DFT results

At the DFT-PBEsol level, fcc La (Fm-3m) shows a cell volume V (4 atoms) of 135.4 Å³.
At the DFT-PBE level, Fe2PtNi5 (Pmmm) shows a cell volume V (8 atoms) of 94.68 Å³ and a volume per atom of 11.83 Å³.